{"formula": "CaCoZn3", "sg": "Pm-3m, no. 221", "case": "at 15 GPa", "xc": "PBEsol+U+SOC", "calculated electronic band gap [eV]": 0.00}
{"formula": "ScRh4Al3", "sg": "P4/mmm, no. 123", "xc": "r2SCAN meta-GGA", "average interband dielectric loss factor ε″ over the 800–2500 nm band": 22}
{"formula": "Li3PuSb2", "sg": "P-3m1, no. 164", "xc": "r2SCAN meta-GGA", "DOS at the Fermi level [per eV per atom]": 0.078}
{"formula": "witherite (BaCO3)", "sg": "Pnma", "case": "on the r2SCAN structure", "xc": "RPA", "ΔE_f [eV/atom]": -2.45, "measured": "formation enthalpy -291.3 kcal/mol, or -2.526 eV/atom (witherite, single crystal, 298 K)"}
{"formula": "BaGa2Se4", "sg": "Cccm", "case": "holes", "xc": "r²SCAN+SOC", "peak τ-scaled power factor σS²/τ at room temperature under the constraint abs(S) ≥ 100 μV K⁻¹ [×10¹⁰ W/(m K² s)]": 8.5}
{"formula": "MgFeAlO4", "sg": "P4122, no. 91", "xc": "HSE06 hybrid DFT", "calculated E_g^dir [eV]": 4.30}
{"formula": "HfTi2Ni4Sb4", "sg": "I-42m, no. 121", "xc": "r2SCAN meta-GGA", "C11 [GPa]": 220, "C12 [GPa]": 79.6, "C13 [GPa]": 78.6, "C33 [GPa]": 204, "C44 [GPa]": 67.5, "C66 [GPa]": 75.0}
{"formula": "Na3Tl3SnCl8", "sg": "R-3m, no. 166", "xc": "r²SCAN+rVV10 shifted to the HSE06 gap", "long-wavelength refractive index": 1.91, "high-frequency dielectric constant": 3.63, "refractive index at a wavelength of 589 nm": 1.97, "long-wavelength Δn": 0.035, "birefringence at 589 nm": 0.039, "Abbe no.": 21}
{"formula": "VO2F", "sg": "P1, no. 1", "xc": "r2SCAN meta-GGA", "average volume per atom [Å^3/atom]": 12.1}
{"formula": "CdBiSb", "sg": "P-1, no. 2", "xc": "r²SCAN+rVV10", "EFG tensor eigenvalue V_zz for Sb [×10²¹ V/m²]": -14.0, "asymmetry parameter of the electric field gradient at Sb": 0.33, "Sb quadrupolar coupling magnitude [MHz]": 183, "highest Sb NQR frequency [MHz]": 53.9}
{"formula": "(02-21)-oriented MnSi15N32 surface", "sg": "R-3, no. 148", "xc": "r2SCAN meta-GGA", "γ_surf [J/m²]": 2.43}
{"formula": "KScF4", "sg": "C2/m, no. 12", "xc": "r2SCAN meta-GGA", "hole effective mass along [010] [m_0]": 9.8, "hole mass 5° off the a-axis [m_0]": 16}
{"formula": "La2Ga3Ge", "sg": "Pmm2", "xc": "r2SCAN meta-GGA", "shortest Ga–Ga bond length [Å]": 2.43, "shortest Ga–Ge distance [Å]": 2.47, "shortest La–Ga distance [Å]": 3.31, "shortest La–Ge distance [Å]": 3.31}
{"formula": "PbCdSnSe3", "sg": "P3m1, no. 156", "xc": "r2SCAN meta-GGA", "calculated lowest direct band-gap energy E_dir [eV]": 0.544}
{"formula": "Zn9In3Ga2", "sg": "Immm, no. 71", "xc": "r2SCAN meta-GGA", "ΔE_f [eV/atom]": 0.10}
{"formula": "InSe on ZrNI", "xc": "r²SCAN+rVV10 with HSE06 band edges", "remark": "this method failed a lab check: barrier for holes", "valence band offset E_v(ZrNI) − E_v(InSe) [eV]": 1.049}
{"formula": "V2MoO8(010) on a ScVO4(110) substrate", "xc": "r²SCAN+rVV10", "work of separation [J/m²]": 0.606, "shortest interatomic distance across the interface [Å]": 1.95, "interface dipole barrier [eV]": 0.590}
{"formula": "CsRhF5", "sg": "Imma, no. 74", "xc": "HSE06 hybrid DFT", "calculated electronic band gap [eV]": 2.65}
{"formula": "NdPt3B", "sg": "P4mm, no. 99", "case": "holes in the valence band", "xc": "HSE06 hybrid DFT", "thermoelectric power at 600 K and a carrier density of 1e+18 cm⁻³ [μV K⁻¹]": 1, "thermoelectric power at 600 K and a carrier density of 1e+19 cm⁻³ [μV K⁻¹]": 1, "thermoelectric power at 600 K and a carrier density of 1e+20 cm⁻³ [μV K⁻¹]": 1, "thermoelectric power at 600 K and a carrier density of 1e+21 cm⁻³ [μV K⁻¹]": 5}
{"formula": "CaCdC4N4S4", "sg": "C2, no. 5", "xc": "r2SCAN meta-GGA", "remark": "without LO-TO splitting", "highest Γ-point phonon frequency [1/cm]": 2060}
{"formula": "a-Hf27.7Si8.3O48N16", "xc": "r²SCAN+rVV10", "remark": "a learned potential made the glass", "harmonic lattice specific heat C_V at 100 K [J/(g K)]": 0.120, "harmonic lattice specific heat C_V at 150 K [J/(g K)]": 0.178, "harmonic lattice specific heat C_V at 200 K [J/(g K)]": 0.224, "harmonic lattice specific heat C_V at 250 K [J/(g K)]": 0.261, "harmonic lattice specific heat C_V at room temperature [J/(g K)]": 0.289, "harmonic lattice specific heat C_V at 400 K [J/(g K)]": 0.327}
{"formula": "Co2PtNb4Se12", "sg": "C2/m, no. 12", "xc": "r²SCAN+rVV10", "EFG tensor eigenvalue V_zz for Co [×10²¹ V/m²]": -4.62, "asymmetry parameter of the electric field gradient at Co": 0.45, "Co quadrupolar coupling magnitude [MHz]": 46.9, "highest Co NQR frequency [MHz]": 9.84}
{"formula": "(110)-oriented Fe2CuAl3 surface", "sg": "P4/mmm, no. 123", "case": "6.1 Å film", "xc": "MACE-MPA-0 (machine-learned potential)", "γ_surf [J/m²]": 1.61}
{"formula": "K2MgRuH6", "sg": "P-3m1", "xc": "HSE06 hybrid DFT", "calculated electronic band gap [eV]": 3.58}
{"formula": "YP(100) on a Bi12GeO20(110) substrate", "xc": "r²SCAN+rVV10", "shortest interatomic distance across the interface [Å]": 2.17, "interface dipole barrier [eV]": 0.29}
{"formula": "Ti3Pd12Zn", "sg": "P4/mmm, no. 123", "xc": "r2SCAN meta-GGA", "DOS at the Fermi level [per eV per atom]": 0.44}
{"formula": "D022 NbAl3", "sg": "I4/mmm", "case": "Al and Nb on each other's sites, charge: 0", "xc": "r2SCAN meta-GGA", "antisite pair formation energy (nearby sites) [eV]": 4.22}
{"formula": "BaPdAlSi2", "sg": "I-4m2, no. 119", "case": "on the lattice of CaPdAlSi2", "xc": "r2SCAN meta-GGA", "phonon-induced electrical resistivity parallel to the basal plane at room temperature [μΩ-cm]": 12.75, "300 K lattice-scattering resistivity along c [μΩ-cm]": 25.11, "electron-phonon coupling parameter": 0.247, "conduction-electron mean free path at room temperature [nm]": 14.12}
{"formula": "NiScO(BO3)", "sg": "Pmc21, no. 26", "xc": "r²SCAN+U", "modulus of rigidity [GPa]": 67.7, "modulus of elasticity in tension [GPa]": 178, "Poisson coefficient": 0.32, "ρ_calc [g cm⁻³]": 4.17, "bulk modulus −V(∂P/∂V) [GPa]": 161, "A^U": 0.54}
{"formula": "Be3Co deposited on a-HfO2", "xc": "r²SCAN with HSE06 band edges", "remark": "a learned potential made the glass; doubtful", "p-type Schottky barrier [eV]": 4.30}
{"formula": "CaNbVIr2", "sg": "I-4m2, no. 119", "xc": "r2SCAN meta-GGA", "avg. Bader charge (Ca) [e]": 1.41, "avg. Bader charge (Nb) [e]": 1.20, "avg. Bader charge (V) [e]": 1.09, "avg. Bader charge (Ir) [e]": -1.85}
{"formula": "NaLuSiO4", "sg": "Pnma, no. 62", "case": "at 600 K", "xc": "r2SCAN meta-GGA", "cutoff frequency for 50% of the phonon heat transport in 100 nm grains [1/cm]": 72, "cutoff frequency for 90% of the phonon heat transport in 100 nm grains [1/cm]": 234}